Simulation summary

crystal; symmetry; theory; remark; result
lithium chromium rhodium oxide LiCrRhO4; Imma; r²SCAN; another spin order may be lower; total spin moment per formula unit 2.00 μB
Bi2OTe2; P4/nmm; HSE06+D3; -; total magnetic moment 0.00 μB per formula unit
actinium scandium telluride Ac3ScTe6; R-3c; r2SCAN+D4; -; net magnetic moment 0.00 μB/formula unit
erbium sulfide ErS2; P4/nmm; LDA+U; other calculations of this phase find no net moment; net magnetic moment 2.91 μB per formula unit
intermetallic Co7Sn3; C2/m; HSE; another spin order may be lower; net moment 11.47 μB/formula unit
cesium yttrium zinc telluride CsYZn2Te4; P-3m1; HSE06+D3; -; total spin moment per formula unit 0.00 μB
thallium scandium uranium sulfide Tl2Sc2US6; C2/m; r2SCAN+rVV10; -; total magnetic moment 0.00 μB/formula unit
barium yttrium vanadium oxide BaYV2O6; P-1; r²SCAN; another spin order may be lower; total spin moment 3.0 μB/formula unit
CrPO4; Imma; r2SCAN+U; -; total magnetic moment 0.00 μB/formula unit
intermetallic GdRhZn; Pnma; r2SCAN+rVV10; the magnetic order is undecided; net moment per formula unit 0.00 μB
rubidium tungsten oxide Rb2WO4; C2/m; r²SCAN; -; total magnetic moment 0.00 μB per formula unit
K2SO4; Pnma; HSE; -; net magnetic moment 0.00 μB per formula unit
intermetallic LuZn3; Pnma; r²SCAN; -; total magnetic moment 0.00 μB/formula unit
marcasite-type RuSb2; Pnnm; r2SCAN+rVV10; -; net moment 0.00 μB/formula unit
La4GaTe3; Cmmm; r2SCAN+rVV10; -; magnetic moment 0.00 μB per formula unit
AlCuBPN4; I-4; r²SCAN; -; total magnetic moment per formula unit 0.00 μB
intermetallic FeNiPt6; I4/mmm; PBEsol+SOC; another spin order may be lower; total spin moment 5.33 μB/formula unit
barium niobium fluoride BaNbF7; P21/m; r²SCAN; -; magnetic moment 0.00 μB per formula unit
barium palladium arsenide Ba6Pd2As; C2/m; r2SCAN+rVV10; -; total magnetic moment 0.59 μB/formula unit
gallium selenide GaSe; I-4; vdW-DF-cx; -; total spin moment 0.00 μB per formula unit
intermetallic Mn2CoPtNi4; Pmm2; r²SCAN; another spin order may be lower; net magnetic moment 12.04 μB/formula unit
lanthanum gallium oxide La3Ga5O12; Ia-3d; HSE; -; magnetic moment per formula unit 0.00 μB
bismuth iron aluminum oxide Bi2FeAlO6; P4/mmm; PBE+U; "doubtful; another spin order may be lower"; total magnetic moment 4.95 μB per formula unit
intermetallic Hf6Fe5Co; Immm; r²SCAN; -; magnetic moment 0.00 μB/formula unit